Computed values

HSE06 predicts that MoKRbSe4 [P2_1/m, monoclinic] has a calculated band gap of 1.66 eV.